r2SCAN with HSE06 band edges gives chlorine at the oxygen position (Cl<sub>O</sub>) in beta-lutetium pyrosilicate (Wyckoff position 8j (0.24, 0.15, 0.22)) a ZPL (h⁺ capture at q = -1) of 4.58 eV, a d<sub>FC</sub> (hole capture, initial charge state -1) of 1.36 eV, an average phonon energy for hole capture in charge state -1 of 70 meV, a Huang–Rhys factor S (lower bound, hole capture, q = -1) of 19.5 and a PL peak position for radiative hole capture by the -1 charge state of 3.22 eV.